Computed values

We ran PBEsol on GeSi3 (P3m1) and found that its cell volume V is 82.36 Å³ and its number of formula units Z is 1.

We ran optB88-vdW on SnSe2 (P-4m2) and found that its cell volume V (Z = 1) is 95.14 Å³ and its volume per atom is 31.71 Å³.

When K3ClBr2 (P-3m1) is calculated with r²SCAN, the cell volume V (6 atoms) is 206.3 Å³.

We ran PBEsol on Sn2ZrGe3Se12 (P1) and found that its cell volume V is 505.6 Å³ and its number of formula units Z is 1.

When beta-Ge3N4 is calculated with r²SCAN, the cell volume V (Z = 2) is 172.6 Å³ and the volume per atom is 12.33 Å³.

When La2ScGe2 (Immm) is calculated with PBEsol, the cell volume V is 253.5 Å³ and the number of formula units Z is 2.

When NaSnCl3 (Pm) is calculated with SevenNet-l3i5 (machine-learned potential), the cell volume V (5 atoms) is 170.5 Å³ and the volume per atom is 34.11 Å³.

When Ge3ZrO8 (P-42m) is calculated with SevenNet-0 (machine-learned potential), the cell volume V is 126.8 Å³ and the number of atoms in the cell is 12.